L10 RhV by HSE12 => calculated band-gap energy 0.00 eV